tetragonal ZrVGe (space group I4/mmm, #139), neutral v_Zr, Zr-rich; DFT (r2SCAN); energy of formation with atoms fixed at their unrelaxed positions 4.71 eV
hexagonal Sr3In4Ga2As6 (space group P6_3mc, #186); DFT (r2SCAN); K0 52 GPa
anatase-structured TiO2(101)/V(110) interface; r2SCAN+rVV10 with HSE06 band edges; electron Schottky barrier 0.01 eV
Mg3PdGa3Si2 (space group P-62m); DFT (r2SCAN) (remark: metallic, and in good metals electrons carry most of the heat); Pugh's ductility index (B/G) 2.07; longitudinal sound velocity 5.39 km/s; shear wave velocity 2.92 km/s; Debye sound velocity vD 3.26 km/s; T_Debye 376 K; minimum lattice thermal conductivity κ_min 0.94 W/m-K